Ba2P2O7 (space group Amm2) by r2SCAN shifted to the HSE06 gap → onset of direct absorption at 1 per μm 7.56 eV, theoretical onset above band gap 1.21 eV, onset of direct absorption at 10 per μm 8.46 eV, direct absorption at 589 nm 0.00 per μm, efficiency of an ideal solar cell 0.5 μm thick by direct absorption 0.0 %
As2SSe2 (space group C2/m), at 0.5 GPa by r2SCAN+D4 → hole mass (harmonic mean over directions) 0.443 m_e, median energy of the optical transitions 3.084 eV